[r²SCAN] Pa2N3H (C2/m): energy separation ΔE to the next valence band = 0.49 eV